{"formula": "Ta3Fe5B2", "sg": "P4/mbm", "xc": "r2SCAN", "N(EF) with SOC [per eV per atom]": 0.29, "atomisation energy per atom including spin-orbit effects [eV atom⁻¹]": 6.06}
{"formula": "FeZr3F15", "sg": "R-3c", "xc": "r²SCAN + spin-orbit coupling", "spin contribution to the magnetization [T]": 0.26}
{"formula": "C6H6N4S4", "sg": "C2/c", "xc": "HSE06", "computed E_gap [eV]": 4.39}
{"formula": "KCu2Cl4F", "sg": "P-1", "xc": "r2SCAN", "volume per atom [Å^3/atom]": 22.4}
{"formula": "Sm(IO3)3", "sg": "P21/c", "xc": "r2SCAN", "electron effective mass m* [m_0]": 4.00}
{"formula": "orthorhombic Bi2SiO5", "sg": "Cmc21", "xc": "HSE06", "computed smallest direct band-gap energy Eg,dir [eV]": 4.06, "ρ [g/cc]": 7.74, "formation energy with respect to competing phases [meV atom⁻¹]": 22}
{"formula": "Y12Co6Cu", "sg": "Im-3", "xc": "r²SCAN + spin-orbit coupling", "Y orbital moment for magnetization along the a axis [Bohr magnetons]": -0.003, "Co orbital moment for magnetization along the a axis [Bohr magnetons]": 0.040, "Cu orbital moment for magnetization along the a axis [Bohr magnetons]": -0.007}
{"formula": "BaBi3 (111) surface", "sg": "Pm-3m", "case": "11.7-Å-thick slab", "xc": "r2SCAN", "density of states within about 0.2 eV of the Fermi energy [states/eV per atom]": 0.541}
{"formula": "Hg4TeSe2S", "sg": "I-42m", "case": "neutral mercury vacancy, Hg-rich", "xc": "r²SCAN+rVV10", "defect formation energy [eV]": 1.47}
{"formula": "Co21Ga2B6", "sg": "Fm-3m", "xc": "r2SCAN", "root-mean-square displacement of Co along one axis at 0 K [Å]": 0.040, "root-mean-square displacement of Ga along one axis at 0 K [Å]": 0.045, "root-mean-square displacement of B along one axis at 0 K [Å]": 0.059}
{"formula": "TiFe4P2", "sg": "P42/mnm", "xc": "r²SCAN + spin-orbit coupling", "MAE/V [MJ/m³]": 1.14, "MAE [meV per magnetic atom]": 0.15, "magnetocrystalline anisotropy field μ₀H_A [T]": 2.3, "dimensionless magnetic hardness (κ)": 0.97, "BH_max limit [kJ/m³]": 301, "spin contribution to the magnetization [T]": 1.23}
{"formula": "Ba10Cu5O17", "sg": "Immm", "case": "double counting: following, bands: r2scan, kelvin: 600", "xc": "r²SCAN+DMFT at 600 K, paramagnetic", "energy gap from paramagnetic DMFT [eV]": 0.0, "m*/m_DFT from DMFT": 1.23, "Sommerfeld coefficient γ per formula unit from DMFT [mJ/(mol K²)]": 14.7, "long-lived local magnetic moment (DMFT) [Bohr magnetons]": 0.14, "instantaneous local moment (DFT+DMFT) [Bohr magnetons]": 0.939}
{"formula": "Y8CoAg2", "sg": "Cm", "xc": "r2SCAN", "Y-4d N(EF) per eV per Y atom": 0.82, "Co-3d N(EF) per eV per Co atom": 0.45, "Ag-4d N(EF) per eV per Ag atom": 0.059}
{"formula": "YH2(110) [Fm-3m] on a NaYS2(10-14) [R-3m] substrate", "xc": "r²SCAN+rVV10 with HSE06 band edges", "remark": "this method failed a lab check: a barrier's change between two metals on one substrate", "φBn [eV]": 0.211, "φBp [eV]": 2.97}
{"formula": "NaBa4Al2B8O18Br3", "sg": "P42nm", "xc": "r²SCAN shifted to the HSE06 gap", "refractive index perpendicular to the c axis at 589 nm": 1.72, "refractive index nc at 589 nm": 1.73}
{"formula": "V6O13", "sg": "Cm", "xc": "r²SCAN+U", "per-atom electron population of the occupied V(3d) states": 2.9, "occupied V 3d band center relative to the Fermi level [eV]": -4.48, "per-atom electron population of the occupied O(2p) states": 4.8, "occupied O 2p band center relative to the Fermi level [eV]": -4.40}